{"formula": "Sn7C", "sg": "Cm", "xc": "PBEsol", "volume of the conventional unit cell (Z = 2) [Å³]": 458.2, "volume per atom [Å³]": 28.64}
{"formula": "tetragonal Sr2TiRuO6", "sg": "P4/mmm", "xc": "PBEsol", "volume of the conventional unit cell (10 atoms) [Å³]": 118.0}
{"formula": "N3Cl", "sg": "Cmc21", "xc": "HSE06+D3", "volume of the conventional unit cell [Å³]": 296.8, "number of formula units Z": 4, "volume per atom [Å³]": 18.55}
{"formula": "tetragonal VCoGe2", "sg": "P4/nmm", "xc": "PBEsol", "volume of the conventional unit cell (Z = 2) [Å³]": 105.8}